When Ca2MgGa3 (space group Cm, monoclinic) is calculated with r²SCAN, the ⟨ε_2^inter⟩ (800–2500 nm) is 22.
When double perovskite Sr2ErMoO6 is calculated with r2SCAN+U (remark: 4f levels left out), the distance to the convex hull is 0.0 meV/atom, the ρ is 6.46 g/cm3 and the total magnetization excluding 4f moments is 1 μB per formula unit.
We ran HSE06 on Ba2YMn3O8 (space group P4/mmm, tetragonal) and found that its theoretical band gap is 0.00 eV.
We ran PBEsol on Co8Al3C (space group P422, tetragonal) (remark: without LO-TO splitting) and found that its highest Γ-point phonon frequency is 547 cm^-1.
When Zr2CoZn (space group P4/mmm, tetragonal) is calculated with r²SCAN, the ⟨ε_2^inter⟩ (800–2500 nm) is 34.
We ran r2SCAN+rVV10 with HSE06 band edges on the magnesium silicon nitride (010) (Pna21)/zirconia(100) (Pca21) heterointerface and found that its E_v(MgSiN2) - E_v(ZrO2) is 0.954 eV and its E_c(MgSiN2) - E_c(ZrO2) is 1.04 eV.
We ran r²SCAN on LaCu2Sn (space group Pmmn, orthorhombic) and found that its bulk modulus B is 78 GPa.
When BaAg2SnSe3S (space group P1, triclinic) is calculated with r2SCAN+rVV10 and r2SCAN, the maximum squared thickness-shear coupling factor is 1.4 %, the largest effective transverse piezoelectric coefficient of a clamped film is 0.24 C/m² and the highest piezoelectric harvester figure of merit is 0.57 GPa.
When Fe5O8 (space group C2/m, monoclinic) is calculated with r2SCAN+U, the magnetization is 0.33 T.
When BaOsGeO6 (space group P312, trigonal) (+2.4% [1-100]/[11-20] shear strain) is calculated with PET-MAD-S 1.6 (machine-learned potential), the E_strained − E_unstrained is 0.906 meV/atom and the shear stress component is 0.793 GPa.
We ran r²SCAN on NiPdSn2 (space group Pmc21, orthorhombic) and found that its bulk modulus B is 101 GPa.
We ran r²SCAN on ordered In0.5Ga2.5Sn2 (space group P4/mmm, tetragonal) and found that its width of the hyperbolic region is 0.00 eV and its ⟨ε_2^inter⟩ (800–2500 nm) is 57.